crystal  space group  functional  result
Ti9Co4NiGe8  Immm, No. 71  DFT (PBE)  cell volume (Z = 2) 651.6 Å³
CsKCd2Cl6  Cmcm, No. 63  r2SCAN+rVV10  cell volume 1072 Å³; number of formula units Z 4